crystal & space group & system & theory & remark & result \\
\hline
Cr8Co & I4/mmm & - & r²SCAN & - & heat of formation 0.07 eV/atom \\
InGeS$_{3}$ & P$\bar{3}$1m & - & rVV10 & - & heat of formation -0.54 eV/atom \\
La$_{3}$P$_{2}$S (11$\bar{2}$0) & P$\bar{3}$m1 & film 4.2 angstroms in thickness & WC & doubtful: it includes the strain energy of another functional's geometry & specific surface energy 1.15 J/m^2 \\
calcium yttrium telluride (Ca$_{4}$YTe$_{5}$) & I4/mmm & - & r2SCAN+rVV10 & - & heat of formation -1.84 eV/atom \\
Ca3SiO & Pnma & - & HSE06+SOC & - & relaxation-time-normalized electrical conductivity of the undoped crystal parallel to the a axis at room temperature 8.7e-06 ×10¹⁸ per Ω m s; relaxation-time-normalized electrical conductivity of the undoped crystal parallel to the a axis at 600 K 0.013 ×10¹⁸ per Ω m s; relaxation-time-normalized electrical conductivity of the undoped crystal parallel to the a axis at 900 K 0.18 ×10¹⁸ per Ω m s \\
Y3BiO3 & C2/m & at 300 K & r²SCAN & - & heat-carrier mean free path (median) 29 nm; median heat-carrier speed 2.4 km/s; median relaxation time of heat-carrying phonons 11 ps \\
In4N2PAs & I-4 & - & PBEsol & - & lowest q = 0 optical phonon frequency ν$_{opt}$ (minus sign if imaginary) 68.06 cm⁻¹ \\
Mg$_{2}$NiH$_{4}$ (magnesium nickel hydride) & C2/c & - & r2SCAN shifted to the HSE06 gap & - & calculated absorption onset relative to the band gap 0.27 eV; photon energy at which the direct absorption coefficient reaches 10 μm⁻¹ 3.19 eV; direct optical absorption coefficient α at λ = 589 nm 0.00 per μm; limiting efficiency of a 0.5-micrometre-thick solar cell based on the direct absorption spectrum 6.8 % \\